| crystal | symmetry | theory | remark | result |
|---|---|---|---|---|
| In2Ag4Cl5Br | P3m1 | PET-OMAD-S (machine-learned potential) | - | cell volume V (12 atoms) 357.3 Å³ |
| La3Co7Cu2 | No. 166 | DFT (r2SCAN) | - | unit cell volume (hexagonal axes) 577.4 Å³; number of formula units Z 3 |
| AuCdAlTe3 | Cm | DFT (r2SCAN) | - | unit cell volume (12 atoms) 381.4 Å³ |
| alpha-aluminum trifluoride | No. 167 | DFT (PBEsol) | - | unit cell volume (hexagonal axes, 24 atoms) 268.2 Å³ |
| Ta2GaC MAX phase | No. 194 | DFT (r2SCAN) | - | unit cell volume (Z = 2) 113.3 Å³ |
| Mg4AsPN6 | No. 8 | PET-OMAD-S (machine-learned potential) | - | unit cell volume 276.3 Å³; number of formula units Z 2 |
| GST124 (GeSb2Te4) | No. 160 | r2SCAN+rVV10 | - | unit cell volume (hexagonal axes) 653.9 Å³; number of atoms in the cell 21 |
| Y2LuScO6 | No. 14 | MACE-MPA-0 (machine-learned potential) | - | volume of the conventional unit cell (20 atoms) 261.7 Å³ |
| Hf3Si2 | P4/mbm | OFR2 | - | conventional cell volume 176.4 Å³; number of atoms in the cell 10 |
| Sr4ZnIn | No. 123 | DFT (PBEsol) | - | unit cell volume (Z = 1) 222.2 Å³ |
| YTaGe | P4/nmm | DFT (r2SCAN) | - | unit cell volume 126.7 Å³; number of atoms in the cell 6 |
| VAlO3 | No. 11 | DFT (PBEsol) | not the ground state | volume of the conventional unit cell (Z = 2) 106.8 Å³ |
| CdC4N2H4Cl2 | No. 12 | PET-OMat-S (machine-learned potential) | - | conventional cell volume (26 atoms) 368.3 Å³ |
| KIrS2 | No. 160 | PET-OMat-S (machine-learned potential) | - | cell volume (hexagonal axes) 247.1 Å³; number of atoms in the cell 12; volume per atom 20.59 Å³ |
| OsMo17N36 | No. 8 | DFT (r2SCAN) | - | unit cell volume 1022 Å³; number of formula units Z 2 |
| Y2SnSe | R-3m | DFT (r2SCAN) | - | cell volume (hexagonal axes) 328.3 Å³; number of atoms in the cell 12; volume per atom 27.36 Å³ |
| Sb3N5 | No. 44 | DFT (r2SCAN) | - | unit-cell volume (16 atoms) 215.3 Å³ |
| MoCu3RuNi3 | No. 25 | PET-OMat-S (machine-learned potential) | - | volume of the unit cell 98.16 Å³; number of formula units Z 1 |
| Ta3Sn | P4/mmm | hybrid DFT (HSE06) | - | cell volume (Z = 1) 74.03 Å³ |
| CuIn2 | No. 164 | PET-OMat-S (machine-learned potential) | - | unit cell volume (3 atoms) 63.10 Å³ |
| W2Os3Pd3 | No. 187 | DFT (r2SCAN) | - | unit cell volume (8 atoms) 118.1 Å³ |
| InGaSb2 | P-4m2 | DFT (r2SCAN) | - | unit cell volume 103.8 Å³; number of formula units Z 1 |
| ordered Ta0.4Nb0.6As | No. 166 | DFT (PBEsol) | - | cell volume (hexagonal axes) 531.5 Å³; number of atoms in the cell 30 |
| La3As2S | No. 164 | mBEEF | - | unit cell volume (Z = 1) 168.7 Å³ |